r2SCAN meta-GGA gives NaAsS$_{2}$ (P2$_{1}$/c) (calculated at 300 K) a cubic anharmonic force as a percentage of the harmonic force at classical thermal displacements of 20, a percentage contribution of four-phonon processes to the scattering of heat-carrying phonons of 11 and a percentage of κ$_{lat}$ carried by phonon coherences of 9.

r2SCAN meta-GGA gives Ti$_{3}$CN$_{2}$ (Immm) a spectral position of the reflectivity minimum of 580 nm and a dip reflectance of 24 %.

HSE06 hybrid DFT gives the (110) AuZr$_{2}$B$_{2}$ surface (Cmmm) (9.1 Å slab) a calculated energy band gap of 0.00 eV.

r2SCAN meta-GGA gives Al$_{7}$Zn$_{3}$Ag$_{2}$ (P2/m) a volume-normalised absorption cross-section of a small spherical particle in water over 400–700 nm of 5.0 μm²/μm³ and a volume-normalised absorption cross-section of a small spherical particle in water over 700–1350 nm of 1.6 μm²/μm³.

HSE06 hybrid DFT predicts that the neutral zinc vacancy ($\mathrm{V_{Zn}}$) in ordered Mg$_{0.5}$Zn$_{0.5}$Sc (P4mm) (supercell size: 32 atoms, reference: pure elements) (remark: doubtful: it includes the strain energy of another functional's geometry) has an E$_{f}$ of 1.37 eV.

r2SCAN meta-GGA predicts that NbCrB4 (P6/mmm) has a C11 of 629 GPa, a C12 of 97.4 GPa, a C13 of 130 GPa, a C33 of 349 GPa and a C44 of 196 GPa.

r2SCAN meta-GGA predicts that beta-Zn$_{3}$As$_{2}$O$_{6}$ has a highest phonon frequency ω$_{max}$ of 820 cm⁻¹, a mean vibrational frequency of 336 cm⁻¹, a T$_{D}$ derived from the average phonon frequency of 645 K, a maximum phonon gap of 132 cm⁻¹, a ZPE of 62.5 meV per atom and a gravimetric heat capacity at constant volume (298 K) of 0.482 J g⁻¹ K⁻¹.

r2SCAN meta-GGA gives RuCaGe$_{3}$ (I4mm) a d$_{NN}$(Ru–Ge) of 2.35 Å and a d$_{NN}$(Ca–Ge) of 3.21 Å.

r²SCAN+U gives IrFeMgO$_{6}$ (P$\bar{3}$1c) (calculated at 600 K) a 50% quantile of the κ$_{L}$-weighted phonon frequency distribution for a 100 nm grain size of 78 cm⁻¹ and a 90% quantile of the κ$_{L}$-weighted phonon frequency distribution for a 100 nm grain size of 263 cm⁻¹.

WC predicts that Nb$_{2}$Hf (P$\bar{6}$2m) has an average DOS within approximately ±0.2 eV of the Fermi level of 1.495 states/eV per atom.

HSE06 hybrid DFT gives IrRb$_{2}$Br$_{5}$Cl (I4mm) a calculated energy band gap of 0.81 eV.

HSE06 hybrid DFT gives the (100) Ga$_{2}$Si$_{2}$O$_{7}$ surface (P2$_{1}$/c) (O termination above Ga, O and Si, from the bulk band edges) a surface ionisation energy of 9.93 eV.

r2SCAN meta-GGA gives ordered Cs$_{2}$Te$_{0.5}$Se$_{0.5}$S$_{2}$ (Cm) a theoretical density of 3.933 g/cm³, an avg. NN distance r$_{NN}$ of 2.812 Å, a lattice parameter a of 11.31 Å, a unit-cell parameter b of 7.842 Å, a lattice constant c of 8.249 Å and a lattice parameter β (conventional cell) of 90.63 °.

r²SCAN+rVV10 gives C$_{24}$H$_{42}$As$_{2}$Cl$_{2}$Pd (P$\bar{1}$) a mean Bader atomic volume of palladium of 19.9 Å³, a mean Bader atomic volume of carbon of 10.6 Å³, a mean Bader atomic volume of arsenic of 15.0 Å³, a mean Bader atomic volume of hydrogen of 6.7 Å³ and a mean Bader atomic volume of chlorine of 33.1 Å³.

r²SCAN + SOC gives electrons in Cu2HgGeTeSe3 (Cm) (remark: The undoped crystal's own electrons and holes change the coefficient by 10 μV/K or more up to 10¹⁹ per cm³ at 300 K, up to 10¹⁹ at 600 K and up to 10²⁰ at 900 K, and the second set's often at heavier doping and lower temperature too. Those values hang on the overlap, and on giving electrons and holes the same relaxation time. r2SCAN can close a real gap. HSE06 gives these bands a gap of 0.38 eV) a Seebeck coefficient (1e+18 cm⁻³ doping, 600 K) of -55 μV/K, a Seebeck coefficient (1e+19 cm⁻³ doping, 600 K) of -75 μV/K and a Seebeck coefficient (1e+20 cm⁻³ doping, 600 K) of -86 μV/K.

DFT (PBEsol) gives Ti2RuNiBi2 (I-42d) (+0.8% biaxial strain in the (001) plane) a calculated energy band gap of 0.31 eV.